Simulation summary

With DFT-r2SCAN, we obtain for Mn₄InAl₃ (space group Pmmm, orthorhombic) a conventional cell volume of 120.2 Å³ and a number of formula units Z of 1. With DFT-PBEsol, we obtain for Sr₄Ru₂CoNiSi₄ (space group Fmm2, orthorhombic) a volume of the conventional unit cell of 1097 Å³ and a number of formula units Z of 4. With DFT-r2SCAN, we obtain for NpOs₂ (space group Fd-3m, cubic) a unit cell volume (Z = 8) of 431.0 Å³ and a volume per atom of 17.96 Å³. With PET-OMat-S (machine-learned potential), we obtain for Fe₃CoNi₈ (space group Cmmm, orthorhombic) a volume of the unit cell (24 atoms) of 264.0 Å³. Calculations on dilithium metasilicate (space group Cmc2₁, orthorhombic) with SevenNet-0 (machine-learned potential) yield a cell volume V of 244.7 Å³, a number of formula units Z of 4 and a volume per atom of 10.20 Å³. With DFT-PBEsol, we obtain for RuSi (space group Pnma) a volume of the conventional unit cell (Z = 4) of 106.2 Å³ and a volume per atom of 13.28 Å³. Calculations on vanadium dioxide fluoride (space group P4/mmm, tetragonal) with DFT-r2SCAN yield a unit cell volume of 49.99 Å³, a number of atoms in the cell of 4 and a volume per atom of 12.50 Å³. Calculations on Ca₂IrO₄ (space group Cmmm, orthorhombic) with DFT-PBEsol yield a cell volume of 196.9 Å³ and a number of atoms in the cell of 14. Calculations on KAg₂RhCl₆ (space group R-3, rhombohedral) with r²SCAN+rVV10 yield a unit-cell volume (hexagonal axes) of 777.0 Å³ and a number of formula units Z of 3. Calculations on MoCu3 (space group P63/mmc) with EAM (force field) yield a volume of the conventional unit cell of 103.0 Å³ and a number of atoms in the cell of 8. Calculations on platinum dinitride (space group Pa-3, cubic) with PET-OMat-S (machine-learned potential) yield a unit cell volume of 114.3 Å³, a number of atoms in the cell of 12 and a volume per atom of 9.525 Å³. Calculations on NaLiHfTeO₆ (space group R3, rhombohedral) with DFT-PBEsol yield a cell volume V (hexagonal axes, 30 atoms) of 372.8 Å³. Calculations on RbCrI₃ (space group C2/c, monoclinic) with r²SCAN+rVV10 yield a volume of the unit cell of 755.8 Å³, a number of atoms in the cell of 20 and a volume per atom of 37.79 Å³. With HSE06+D3, we obtain for Kr (space group P63/mmc) (remark: doubtful: the differences between the cells may be largely numerical noise or rounding) a unit cell volume (2 atoms) of 111.2 Å³. Calculations on VNbC (space group I-4m2) with DFT-PBEsol yield a conventional cell volume (12 atoms) of 151.6 Å³ and a volume per atom of 12.63 Å³. Calculations on YNb₃S₆ (space group P6₃/mcm, hexagonal) with DFT-r2SCAN yield a cell volume V of 404.2 Å³ and a number of atoms in the cell of 20. Calculations on 2H-vanadium(IV) telluride with rVV10 yield a unit cell volume (6 atoms) of 159.8 Å³. With DFT (LDA), we obtain for silver(I) selenide (space group Fm-3m, cubic) a unit cell volume of 240.2 Å³ and a number of formula units Z of 4. Calculations on Zn₂SSe (space group Pmc2₁, orthorhombic) with Stillinger-Weber (force field) yield a cell volume V of 171.8 Å³ and a number of formula units Z of 2. With DFT-r2SCAN, we obtain for CmZnPO (space group R-3m, rhombohedral) a unit cell volume (hexagonal axes) of 415.2 Å³ and a number of atoms in the cell of 24. Calculations on HfTa₃O₈ (space group Cmmm, orthorhombic) with DFT-PBEsol yield a conventional cell volume (24 atoms) of 246.0 Å³. Calculations on LuSc₃S₄F₄ (space group I4mm, tetragonal) with DFT-r2SCAN yield a volume of the conventional unit cell of 339.8 Å³ and a number of formula units Z of 2. Calculations on Rb4SSe (space group R-3m) with DFT (LDA) yield a unit cell volume (hexagonal axes, 18 atoms) of 675.0 Å³. With DFT-PBEsol, we obtain for Na5PO4Te (space group P4/nmm) a cell volume V (Z = 2) of 416.0 Å³.